Computed values

NaEuPO4 [Cmcm] by DFT (r2SCAN) -> effective density of valence states at 300 K 1.3e+21 per cm³, distance to the next valence band of its spin 0.00 eV
SrAg$_{2}$O$_{2}$ [I4$_{1}$/amd] by DFT (r2SCAN) -> mean electron effective mass 0.84 electron masses
Y2Ir2Sn [C2/c] by DFT (r2SCAN) -> reflectance (450 nm) 45 %, reflectance (550 nm) 46 %, reflectance (633 nm) 47 %, reflectance (650 nm) 47 %
Cs2ZrF6 [P-3m1], Sc on Zr's site, in the growth that favours it most by r2SCAN with HSE06 band edges (remark: further charges may be stable) -> formation energy with Fermi level at valence band top (charge 0) 0.38 eV, formation energy with Fermi level at valence band top (charge -1) 3.90 eV